Computed values

[PET-MAD-S 1.6 (machine-learned potential)] NbAgGe2 in P4/nmm, tetragonal: unit-cell volume (8 atoms) = 134.8 Å³, volume per atom = 16.85 Å³
[DFT-r2SCAN] Ba3NiFe2O9 in P63/mmc: unit-cell volume = 375.6 Å³, number of atoms in the cell = 30
[vdW-DF2] H2InBr5 in P1, triclinic: unit-cell volume (8 atoms) = 251.5 Å³, volume per atom = 31.43 Å³
[PET-OMat-S (machine-learned potential)] Ta3GeSi5 in C2: unit-cell volume (Z = 2) = 269.8 Å³, volume per atom = 14.99 Å³
[r²SCAN+U] MnWCl5 in P-6, hexagonal: unit-cell volume = 434.6 Å³, number of formula units Z = 2, volume per atom = 31.04 Å³
[DFT-r2SCAN] In12RuV3O28 in Cm: unit-cell volume (88 atoms) = 1060 Å³, volume per atom = 12.04 Å³
[DFT-PBEsol] LiLaMo2O8 in I-4, tetragonal: unit-cell volume (24 atoms) = 314.4 Å³
[DFT-r2SCAN] Cu2MnZrTe4 in Fmm2, orthorhombic: unit-cell volume = 942.8 Å³, number of atoms in the cell = 32
[DFT-r2SCAN] HfGe4O10 in Pbcn, orthorhombic: unit-cell volume = 576.0 Å³, number of atoms in the cell = 60
[DFT-PBEsol] Sr3Ni7N4 in Immm, orthorhombic: unit-cell volume = 430.1 Å³, number of atoms in the cell = 28, volume per atom = 15.36 Å³
[DFT (LDA)] Na2LiRh3O6 in C2/m, monoclinic: unit-cell volume (Z = 2) = 238.9 Å³
[DFT-r2SCAN] Zr5Co3C in P4/mmm, tetragonal: unit-cell volume = 150.5 Å³, number of atoms in the cell = 9, volume per atom = 16.72 Å³